Crystal  Symmetry  Case  Theory  Calculated E_gap [eV]
SrLa2Ta2O3N4  Cmc21  -  HSE06  1.8
ordered AlP₀.₄As₀.₂Sb₀.₄ (100) surface  No. 44  6.1 Å thick film  HISS+SOC  0.9
Li2B3O4N  Cmc21  -  r²SCAN  7.1
Al₂CIn  No. 194  -  HSEsol  0.0
BiCa₃N  No. 194  in the Ca₃NSb lattice  r2SCAN50  3.0
Al₅Cu₄Ru  No. 123  -  HSE12  0.0
CGaTaTi  No. 187  -  r²SCAN  0.0
CaRhSb2  P4/nmm  (100) surface, 10.8 Å film  BLYP  0.0